Computed values

With PBEsol, we obtain for Mo<sub>2</sub>As<sub>2</sub>O (#166) a unit cell volume (hexagonal axes) of 293.3 Å³ and a number of atoms in the cell of 15.
Calculations on α-uranyl dihydroxide with r²SCAN+rVV10 yield a unit cell volume of 294.0 Å³ and a number of atoms in the cell of 28.